r²SCAN run on Pd4Co3Sn2 (C2/m, No. 12) (remark: another spin order may be lower) finished: magnetic moment = 5.65 μB per formula unit
r²SCAN run on Ag2SiSe3 (Imm2, No. 44) finished: net magnetic moment = 0.00 μB per formula unit
PBEsol+SOC run on L12 VPd3 (remark: other calculations of this phase find no net moment) finished: magnetic moment = 1.25 μB/formula unit
r2SCAN+rVV10 run on NaB3O5 (sodium triborate) (Pna21, No. 33) finished: total spin moment = 0.00 μB per formula unit
GAM run on Ba2SrIrO6 (Fm-3m, No. 225) (remark: other calculations of this phase find no net moment) finished: magnetic moment per formula unit = 3.00 μB
r2SCAN+U run on V2SiO4 (Pnma, No. 62) (remark: the magnetic order is undecided) finished: net moment = 0.00 μB per formula unit
HISS run on Ti3CoPd2 (P4/mmm) finished: magnetic moment = 3.35 μB/formula unit
BLYP run on TiCrTa2O8 (Imm2, No. 44) (remark: another spin order may be lower) finished: net magnetic moment = 3.89 μB/formula unit
r²SCAN run on AuRuO2 (P-1, No. 2) finished: magnetic moment = 0.00 μB/formula unit
r²SCAN run on AgSc16Mo7O48 (Fmmm) finished: magnetic moment per formula unit = 0.00 μB
r²SCAN run on Ba4Ti11O26 (P1, No. 1) finished: net moment = 0.00 μB per formula unit
r²SCAN run on Li3AgPu2S6 (C2/m, No. 12) finished: total magnetic moment = 8.00 μB/formula unit
GGA-PBEsol run on ScMo2C2H (Immm) finished: magnetic moment per formula unit = 0.00 μB
GGA-PBEsol run on EuHfO2S (P4/mmm, No. 123) (remark: another spin order may be lower) finished: total magnetic moment per formula unit = 7.00 μB
r²SCAN run on Zn2PbSiAs4 (I-4, No. 82) finished: net magnetic moment = 0.00 μB per formula unit
r²SCAN run on LiCuGa2S4 (I-4) finished: net moment per formula unit = 0.00 μB